{"compound": "BeO", "space_group": "P42/mnm", "system": "+2% uniaxial strain along [110]", "method": "PET-MAD-S 1.6 (machine-learned potential)", "lowest optical phonon at the zone centre (negative if imaginary) [cm⁻¹]": 182.2}
{"compound": "In4PBiSb2", "space_group": "#160", "method": "PET-MAD-S 1.6 (machine-learned potential)", "lowest optical phonon at the zone centre (negative if imaginary) [cm⁻¹]": 28.25}